{"compound": "copper aluminum sulfide (CuAlS2)", "space_group": "Pna21, orthorhombic", "method": "DD-r2SCANH with spin-orbit coupling", "Eg^dir − Eg (DD-r2SCANH) [eV]": 0.00}